BaNi$_{5}$Ge$_{3}$ [Cmcm, No. 63] by r2SCAN → unit cell volume (Z = 4) 558.7 Å³
ZnS [R3m] by PBE → unit cell volume (hexagonal axes) 486.2 Å³, number of atoms in the cell 24, volume per atom 20.26 Å³
C12H8AgN5O3 [#5] by r2SCAN+D3(BJ)-ATM → unit cell volume (Z = 2) 624.0 Å³, volume per atom 10.76 Å³
CuPt-ordered In$_{2}$PAs by HISS → unit cell volume (hexagonal axes) 318.0 Å³, number of formula units Z 3
KAg$_{3}$Se$_{2}$ [C2/m, No. 12] by r2SCAN+rVV10 → unit cell volume (Z = 4) 562.6 Å³, volume per atom 23.44 Å³
CuMg4Zn12Be2AlTe20 [P1] by r2SCAN → unit cell volume (Z = 1) 1153 Å³
antifluorite Na$_{2}$Se by PBEsol → unit cell volume (12 atoms) 309.1 Å³
icosahedral boron arsenide (B$_{6}$As) by PBEsol → unit cell volume (hexagonal axes, Z = 6) 384.7 Å³